DFT results

formula & symmetry & functional & remark & result \\
\hline
CoFeF$_{8}$ & #2 & r²SCAN+U & - & net moment 0.00 μB per formula unit \\
NbXeF7 & P-1 & r²SCAN+rVV10 & - & total spin moment 0.00 μB per formula unit \\
Ba$_{2}$GaAmSe$_{5}$ & #2 & r²SCAN+rVV10 & - & magnetic moment per formula unit 6.00 μB \\
Na$_{2}$PbP$_{2}$O$_{7}$ & #2 & HSE06+D3 & - & net magnetic moment 0.00 μB/formula unit \\
SrMnP & #129 & PBEsol & other calculations of this phase find no net moment & net magnetic moment per formula unit 1.52 μB \\
HgIBr & #36 & r²SCAN+D4 & - & net moment 0.00 μB per formula unit \\
ScMo2N3 & P63/mcm & r2SCAN & - & net magnetic moment per formula unit 0.00 μB \\
ScTi$_{3}$Se$_{8}$ & #164 & r2SCAN & - & magnetic moment per formula unit 0.00 μB \\
KCdCoCl$_{5}$ & #15 & r²SCAN+U+rVV10 & - & net magnetic moment 0.00 μB per formula unit \\
ThAl$_{3}$ & #194 & r2SCAN & - & magnetic moment 0.00 μB/formula unit \\
ThMn12-type ZrFe$_{12}$ & #139 & r2SCAN & - & magnetic moment 29.99 μB/formula unit \\
FeCo$_{2}$Zn$_{3}$ & #65 & r2SCAN & another spin order may be lower & magnetic moment 5.50 μB per formula unit \\
Lu$_{2}$PdSi$_{3}$ & #25 & r2SCAN & - & magnetic moment 0.00 μB per formula unit \\
CaRuSiH & #129 & r²SCAN+rVV10 & - & net magnetic moment per formula unit 0.00 μB \\
Rb$_{2}$CuCoF$_{6}$ & #12 & r2SCAN & another spin order may be lower & magnetic moment 4.0 μB per formula unit \\
Pt$_{4}$Te$_{3}$Cl$_{4}$ & #2 & HSE06+D3 & - & total spin moment per formula unit 0.00 μB \\
KOsF6 & R-3m & r²SCANh & another spin order may be lower & net magnetic moment per formula unit 3.00 μB \\
MgZr$_{2}$SnO$_{6}$ & #2 & r²SCAN+rVV10 & - & net magnetic moment 0.00 μB/formula unit \\
Pt$_{4}$NiCu$_{3}$ & #123 & HSE06 & another spin order may be lower & total magnetic moment 1.59 μB per formula unit \\
Pa$_{2}$CrSi$_{2}$ & #71 & r2SCAN & - & magnetic moment 0.00 μB/formula unit \\
KCuI$_{4}$ & #8 & r²SCAN+rVV10 & - & total spin moment 0.00 μB per formula unit \\
CaTlVO$_{4}$ & #19 & PBE+U & - & net magnetic moment 0.00 μB/formula unit \\
orthorhombic perovskite TbFeO$_{3}$ & - & HSE06 & in its own antiferromagnetic order; 4f moments left out & net moment 0.00 μB/formula unit \\
CaFeF4 & I4/mcm & PBE+U & other calculations of this phase find no net moment & total magnetic moment 4.00 μB per formula unit \\
NaFeF$_{3}$ & #63 & PBEsol & other calculations of this phase find no net moment & net magnetic moment 4.0 μB per formula unit \\
CaPdAs & Pnma & r2SCAN & - & magnetic moment per formula unit 0.00 μB \\
(C$_{4}$H$_{8}$O$_{2}$)(Br$_{2}$) & #12 & r2SCAN & - & net magnetic moment 0.00 μB/formula unit \\
MgHgMn2Te4 & R3m & PBEsol & not the ground state & net moment per formula unit 9.98 μB \\
Mg2RhH6 & I4/m & r2SCAN & - & magnetic moment per formula unit 0.00 μB \\
La3Mg2N4 & R-3m & r2SCAN & - & total spin moment per formula unit 0.00 μB \\
CuAs2O6 & P-1 & PBEsol+SOC & another spin order may be lower & net moment 1.00 μB/formula unit \\
Zr$_{3}$Ni$_{4}$Ge$_{4}$ & #71 & r2SCAN & - & total spin moment 0.00 μB per formula unit \\